First-principles data

crystal	symmetry	case	expt.	functional	remark	E_f [eV per atom]
Cs2In2(Te4O10)(TeO3)2	P-1	-	-	BEEF-vdW	-	-1.30
Tl2Cu6Se3S	Cm	-	-	r²SCAN	-	-0.25
Zr3HfSi2C6	P3m1	-	-	rMS-RPBEl	doubtful: it includes the strain energy of another functional's geometry	-0.10
Mo3Zr2Si4	Pnma	-	-	r²SCAN	-	-0.73
Ni4AgAl3	P4/mmm	-	-	BLYP	doubtful: it includes the strain energy of another functional's geometry	-0.41
UNa2TeO7	Ama2	-	-	r²SCAN	-	-2.25
Ir2Y2Ge	C2/c	-	-	r²SCAN	-	-0.95
Bi4InAg3Ba2	P-4m2	-	-	r2SCAN+rVV10	-	-0.46
Sn4Ca	P-3m1	-	-	r²SCAN	-	-0.27
cubic barium difluoride	Fm-3m	-	formation enthalpy -1207.1 kJ/mol (298 K)	HSE06+D3	-	-4.12
In2ZrHf	P4/mmm	-	-	r²SCAN	-	-0.34
Hf3MgS6	C2/m	-	-	r2SCAN+rVV10	-	-1.73
Bi3Pt2Ca2	C2/m	-	-	r2SCAN+rVV10	-	-0.61
molybdite (molybdic anhydride)	-	at the r2SCAN+rVV10 geometry	formation enthalpy -745.2 kJ/mol (molybdite, 298 K)	RPA	-	-1.88
Ca2Sr2P2O	I4/mmm	-	-	r²SCAN	-	-1.93
Ni2ZrSi	P63/mmc	-	-	r²SCAN	-	-0.76
Be4SiO3N2	I-4m2	-	-	HSE	-	-2.21
Mg2KCl5	Cmcm	-	-	r²SCAN	-	-2.16
C2H5LiO2	Pbca	-	-	r2SCAN+rVV10	-	-0.74
OsHoB2	Pnma	-	-	r²SCAN	-	-0.66
CoCuCl3I	P1	-	-	LDA	doubtful: it includes the strain energy of another functional's geometry	-0.57
fergusonite LaNbO4	C2/c	-	-	GGA-PBEsol	-	-3.26
SOF9As	Pnma	-	-	r2SCAN+rVV10	-	-2.02
rock-salt germanium(II) sulfide	-	-	GeS (orthorhombic, Pnma): formation enthalpy -69 kJ/mol, or -0.358 eV/atom	PBEsol+SOC	-	-0.29
Al4Ta11	P2/m	-	-	r²SCAN	-	-0.22
TiSi4C5	Imm2	-	-	r²SCAN	-	-0.28
Co2Zr2Mg	Immm	-	-	r²SCAN	-	-0.11
HgAg2Cl4	I-4	-	-	r2SCAN+rVV10	-	-0.68
MgAg5Cl12	C2/m	-	-	r2SCAN+rVV10	-	-0.81
potassium lutetium double phosphate	P-3	-	-	r²SCAN	-	-2.81
W6TaNb2	C2/m	-	-	GGA-PBEsol	-	-0.07
ZrZnAl	P63/mmc	-	-	r²SCAN	-	-0.50